double perovskite Ca2LuNbO6, at T = 300 K by DFT-r2SCAN => median free path (heat carriers) 29 nm, median speed (heat carriers) 3.2 km/s, median lifetime (heat carriers) 6.3 ps